1. cubic double perovskite Cs<sub>2</sub>AgFeBr<sub>6</sub>: r2SCAN+U+rVV10 mean-field critical temperature 155 K, Curie–Weiss temperature -465 K, spin-wave bandwidth 32 meV, maximum magnon velocity 26 km s⁻¹